DFT results

- cubic WRu3 intermetallic in #221: N12 lowest zone-center optical phonon frequency (negative if imaginary) 104.6 cm^-1
- Pna2_1 CdP2(100) with a Fm-3m LaBi(100) overlayer: r2SCAN+rVV10 (remark: this method failed a lab check: work of separation) ideal work of separation (W_sep) 0.74 J/m²
- rhombohedral Au2Cd3 intermetallic in #166, (01-12) facet: r²SCAN (remark: perhaps lowered by a distortion) surface energy per unit area 0.6 J/m²
- Al2CS in P-4m2, holes: HSE06 + SOC maximum S²σ/τ at 300 K for abs(S) ≥ 100 μV/K 7.0 ×10¹⁰ W/(m K² s)
- monoclinic potassium niobium chloride (K2Nb3Cl9) in #12: r2SCAN+rVV10 mass density 3.23 g/cm³
- cubic CaYAgSn intermetallic in #216: r²SCAN elastic stiffness constant C11 89.4 GPa, elastic stiffness constant C12 41.1 GPa, elastic stiffness constant C44 36.6 GPa
- tetragonal TaCrIr2 intermetallic in #139: r²SCAN average QTAIM atomic volume of Ta 12.2 Å3, average QTAIM atomic volume of Cr 9.9 Å3, average QTAIM atomic volume of Ir 18.8 Å3
- orthorhombic indium iodide (InI) in #63, p-type carriers: HSE06 + SOC maximum S²σ/τ at 300 K for abs(S) ≥ 100 μV/K 7.0 ×10¹⁰ W/(m K² s)
- orthorhombic magnesium manganese aluminum sulfide (MgMnAlS4) in #74: r²SCAN on-site magnetic moment m_Mn 3.79 μB
- Ba2S in P4/nmm: r²SCAN rms group velocity of electrons at the Fermi energy 2.94 10⁵ m/s, a-axis plasma energy ħω_p 2.46 eV, plasma frequency along the b axis 2.46 eV, unscreened plasma frequency along c 0.89 eV
- Hf4InGe7 in I-4m2: r²SCAN V_zz(In) -7.17 ×10²¹ V/m², indium electric field gradient (EFG) asymmetry parameter 0.00, absolute value of the nuclear quadrupole coupling constant of indium 134 MHz, max. NQR freq. (In) 22.3 MHz
- orthorhombic MgFeGa4 intermetallic in #51: r²SCAN iron 3d occupation number per atom 7.0, mean energy of the filled iron 3d states measured from the Fermi level -2.06 eV, gallium 4s occupation number per atom 1.2, mean energy of the filled gallium 4s states measured from the Fermi level -6.38 eV, gallium 4p occupation number per atom 2.3, mean energy of the filled gallium 4p states measured from the Fermi level -3.90 eV
- trigonal Eu1 O6 Pt1 Sb1 in #163: r²SCAN E_hull 0.0 meV atom⁻¹, cohesive energy 4.82 eV atom⁻¹, mass density 7.85 g/cm³, ΔE_f with SOC -1.783 eV atom⁻¹
- glassy aluminum niobium oxide (Nb/(Al+Nb) = 0.11): r2SCAN+rVV10 (remark: a learned potential made the glass) Cahill–Pohl κ_min at 300 K 1.4 W m-1 K-1, Cahill–Pohl κ_min(T → ∞) 1.8 W m-1 K-1, compressional wave velocity 7.61 km/s, transverse sound velocity 4.14 km/s
- orthorhombic Ba3 S1 Te2 in #71: r2SCAN+rVV10 shifted to the HSE06 gap refractive index along the a axis at 589 nm 2.46, refractive index for 589 nm light polarised parallel to the b-axis 2.45, refractive index at 589 nm for light polarized along c 2.47
- Ca4Nb2O9 in P21/c: r²SCAN energy separation between the two highest valence bands 0.00 eV